DFT results

LiNd2OsO6 [P21/c] by r²SCAN → Curie Weiss temperature without 4f moments -119 K
SmCrTeO6 [P-31c] by r2SCAN+U → Curie Weiss temperature without 4f moments -29 K